DFT results

Ho-Ni-Al compound Ho2NiAl3 (space group R-3m) by r2SCAN (remark: 4f moments left out) -> net moment 0.00 μB/atom
CuNiBr3Cl (space group Pc) by r2SCAN+U+rVV10 -> net moment 0.00 μB/atom
rubidium cobalt hydride Rb3Co2H9 (space group P-3m1) by r2SCAN -> net moment 0.00 μB/atom
SrAg5 (space group P6/mmm) by r2SCAN -> net moment 0.00 μB/atom
lithium lanthanum silicide Li2La2Si3 (space group Cmcm) by r2SCAN -> net moment 0.00 μB/atom
SrNiPt2Si2 (space group Cmmm) by r2SCAN -> net moment 0.03 μB/atom
ilmenite-type ZnGeO3 by HSE06 -> net moment 0.00 μB/atom
KBa2NbS4F2 (space group P-1) by r2SCAN+rVV10 -> net moment 0.00 μB/atom
strontium gallium hafnium nitride Sr2GaHf2N5 (space group P3m1) by r2SCAN+rVV10 -> net moment 0.00 μB/atom
chalcopyrite Ga2AsP by HSE06 -> net moment 0.00 μB/atom
Ti-Pd-Cu compound Ti2PdCu (space group Pmmn) by PBE -> net moment 0.00 μB/atom
lithium lead copper oxide LiPb2CuO4 (space group I4mm) by r2SCAN -> net moment 0.00 μB/atom